Simulation summary

formula & symmetry & method & result \\
\hline
Tl$_{2}$Se$_{2}$O$_{5}$ & #1 & DFT-r2SCAN & effective hole mass along a direction 2° from the a axis 1.8 mₑ; hole mass 16° off [01−1] 3.8 mₑ; hole mass 18° off [011] 8.9 mₑ \\
PuCuKS$_{3}$ & #63 & DFT-r2SCAN & m$_{h}$* along c 1.1 mₑ; m*$_{h}$,a 4.9 mₑ; hole effective mass along [010] 16 mₑ \\
AuRaF$_{6}$ & #2 & DFT-r2SCAN & hole mass 20° off [1−1−1] 26 mₑ; hole mass 19° off [111] 42 mₑ \\
CoNdH$_{6}$ & #166 & DFT-r2SCAN & m$_{h}$* (ab plane) 7.6 mₑ; m$_{h}$* along c 8.2 mₑ \\
C$_{6}$H$_{12}$O$_{2}$N$_{2}$ & #2 & r²SCAN+rVV10 & hole mass 15° off [101] 3.2 mₑ; hole mass 7° off [10−1] 5.9 mₑ; effective hole mass at 6 degrees from the direction perpendicular to the a–c plane 12 mₑ \\
FeTlBr$_{4}$ & #141 & r²SCAN+U+rVV10 & m$_{h}$* (ab plane) 2.5 mₑ; m$_{h}$* along c 42 mₑ \\
ReKRbH$_{9}$ & #62 & DFT-r2SCAN & hole effective mass along [010] 9.6 mₑ; m$_{h}$* along c 13 mₑ; m*$_{h}$,a 17 mₑ \\
CdTl$_{2}$Br$_{2}$F$_{2}$ & #139 & r²SCAN+rVV10 & m$_{h}$* (ab plane) 0.56 mₑ; m$_{h}$* along c 9.0 mₑ \\